Calculated properties

Within HSE06, Cs3Pm3PaS8 in R-3m (remark: 4f levels left out) is found to have a calculated E_g of 1.6 eV.
Within r²SCAN+rVV10, C7H8N2 in I-4 is found to have a m_n* parallel to the (001) plane of 5.6 m0 and a conduction-band effective mass along c of 12 m0.
Within r2SCAN, URuGa in P-62m is found to have a magnitude of the U spin magnetic moment with spin-orbit coupling of 1.70 Bohr magnetons and a net spin moment μ_S from a spin-orbit calculation of 1.89 μB per formula unit.
The (110) surface of SrSn3Se4 in Cmmm was studied in r2SCAN, where its γ_surf equals 0.2 J m-2.